Calculated properties

Task: estimate the r2SCAN+rVV10 shifted to the HSE06 gap result for C$_{13}$H$_{10}$I$_2$N$_2$O (C2/c, no. 15).
Answer: n (λ = 589 nm, E at 27° to c) 1.77, refractive index at 589 nm for light polarized along b 1.89 and principal refractive index at 589 nm (29° from a) 2.25

Q: What does HSE06 give for the calcium mercury oxide CaHg$_2$O$_2$ (R$\bar{3}$m, no. 166)?
A: The theoretical band gap is 2.22 eV.

Task: estimate the r²SCAN result for the manganese platinum germanide MnPt$_3$Ge (P$\bar{1}$, no. 2).
Answer: number of 3d electrons per manganese atom in filled states 5.4, barycentre of the filled part of the Mn 3d band referenced to the Fermi energy -3.28 eV, number of 5d electrons per platinum atom in filled states 9.1, barycentre of the filled part of the Pt 5d band referenced to the Fermi energy -3.61 eV, number of 4s electrons per germanium atom in filled states 1.4 and barycentre of the filled part of the Ge 4s band referenced to the Fermi energy -10.00 eV

Task: estimate the r2SCAN+rVV10 result for a (11$\bar{2}$0)-oriented corundum-type Ga$_2$O$_3$ surface (film 10.0 angstroms in thickness).
Answer: theoretical direct band gap 2.197 eV
Experimentally, bulk Ga2O3 (α (corundum), R-3c) has a smallest direct gap of 5.3 eV.